DFT results

Within r2SCAN, La3Y3Zn3AlGa2 in Imm2 is found to have a conventional cell volume (24 atoms) of 599.0 Å³.